Crystal & Symmetry & System & Theory & Remark & Result & measured \\
\hline
CoPt$_2$Rh & #123 & - & DFT (r2SCAN) & - & saturation magnetization 0.65 T; spin polarisation at the Fermi level -22 % & - \\
Sc5CoAu4 & P4/mmm & - & DFT (r2SCAN) & - & Drude plasma energy ħΩ_p 4.62 eV; r.m.s. Fermi speed 5.17 ×10⁵ m/s; resistivity–mean free path product (ρλ) 12.9 ×10⁻¹⁶ Ω m²; minimum unscreened plasma frequency 2.26 eV; plasma frequency along the direction where it is highest 5.43 eV; ρ × λ (best axis) 9.83 ×10⁻¹⁶ Ω m² & - \\
Ga$_2$RhSr$_2$ & #12 & - & DFT (r2SCAN) & - & absorptive part of the interband relative permittivity at 0.5 eV 62; absorptive part of the interband relative permittivity at 0.75 eV 41; absorptive part of the interband relative permittivity at 1 eV 29; absorptive part of the interband relative permittivity at 1.25 eV 21; absorptive part of the interband relative permittivity at 1.5 eV 20; absorptive part of the interband relative permittivity at 2 eV 13 & - \\
ringwoodite (Mg$_2$O$_4$Si) & - & +3% isotropic strain within the (110) plane & r2SCAN+D4 & - & lowest zone-centre optic mode frequency (negative when imaginary) 183.7 1/cm; mean high-frequency relative permittivity 2.923; long-wavelength index of refraction (isotropic average) 1.710 & unstrained Mg2O4Si (olivine): refractive index = 1.65 (at 589 nm, mean index) \\
1T-Te$_2$Ti & #164 & - & HSE06+D3(BJ) & - & lowest zone-centre optic mode frequency (negative when imaginary) 112.5 1/cm & - \\
Rb2Si4O9 & P63/m & - & DFT (r2SCAN) & - & Rb 4p electron count per atom (filled states) 6.0; mean energy of the filled rubidium 4p states measured from the valence band edge -8.91 eV; Si 3p electron count per atom (filled states) 0.9; mean energy of the filled silicon 3p states measured from the valence band edge -5.21 eV; O 2p electron count per atom (filled states) 5.2; mean energy of the filled oxygen 2p states measured from the valence band edge -3.06 eV & - \\
a-W$_{0.4}$Pb$_{0.36}$Te$_{0.24}$O$_{2.04}$ & - & - & r2SCAN+rVV10 & a learned potential made the glass & high-frequency dielectric constant ε$_∞$ 4.27; static permittivity ε$_s$ 21.1 & - \\
stillwellite-type BO$_5$PSr & - & - & DFT (r2SCAN) & without LO-TO splitting & highest Γ-point phonon frequency 1211 1/cm & - \\
Ge$_4$Si$_3$Sn$_7$ & #8 & substitutional Al on the Ge site (next to 3 Ge and 1 Sn), site fraction 1/12 & r2SCAN+D3(BJ)-ATM & - & ΔE$_{sub}$ -0.07 eV & - \\
Fe$_6$Ge$_3$SiW$_2$ & #107 & +1.2% isotropic strain within the (001) plane & DFT (r2SCAN) & - & a-axis lattice constant 3.975 angstrom; lattice parameter c 18.07 angstrom; crystallographic density D$_x$ 11.04 g/cm3; ⟨d$_{NN}$⟩ 2.440 angstrom; minimum first-shell distance around Ge 2.385 angstrom; largest Ge–ligand distance in the first coordination shell 2.474 angstrom & - \\
GeMnO$_4$Zn & #62 & - & r2SCAN+U & - & mean CLTE (100 K) 5.2 ppm/K; mean CLTE (200 K) 8.8 ppm/K; mean CLTE (300 K) 10.3 ppm/K; mean CLTE (400 K) 11.0 ppm/K; mean CLTE (500 K) 11.4 ppm/K; mean CLTE (700 K) 11.8 ppm/K & - \\
Al$_2$CaPd$_4$Y & #187 & - & r2SCAN+D3(BJ) & - & ΔH$_f$ -0.87 eV/atom & - \\
FeCoPdPt & I-4m2 & - & DFT (r2SCAN) & - & Fe spin moment magnitude (with SOC) 3.37 μ_B; Co spin moment magnitude (with SOC) 2.12 μ_B; Pd spin moment magnitude (with SOC) 0.36 μ_B; Pt spin moment magnitude (with SOC) 0.43 μ_B; total spin moment M$_{spin}$ with spin–orbit coupling (SOC) 6.00 μB per formula unit & - \\
CrZn$_{15}$ & #187 & - & DFT (r2SCAN) & metallic, and in good metals electrons carry most of the heat & Pugh's ductility index (B/G) 2.50; longitudinal sound velocity 4.37 km s⁻¹; transverse sound velocity 2.23 km s⁻¹; average speed of sound 2.50 km s⁻¹; Debye temperature θ$_D$ 308 K; κ$_L$,min 0.84 W/m-K & - \\
3R-AlCuO$_2$ & - & missing O atom & hybrid DFT (HSE06) & further charges may be stable & (2+/+) CTL above the VBM 0.29 eV; (2+/+) CTL below the CBM 3.20 eV; (+/0) CTL above the VBM 0.98 eV; (+/0) CTL below the CBM 2.50 eV & - \\
In0.625Al0.25Ga0.125As/In0.0625Al0.9375As on InP(001) & - & - & HSE06 + SOC & - & barrier height for electrons going from In$_{0.625}$Al$_{0.25}$Ga$_{0.125}$As to In$_{0.0625}$Al$_{0.9375}$As 0.474 eV; barrier height for holes going from In$_{0.625}$Al$_{0.25}$Ga$_{0.125}$As to In$_{0.0625}$Al$_{0.9375}$As 0.262 eV; calculated band gap E$_g$ of In$_{0.625}$Al$_{0.25}$Ga$_{0.125}$As 0.924 eV; calculated band gap E$_g$ of In$_{0.0625}$Al$_{0.9375}$As 1.66 eV & - \\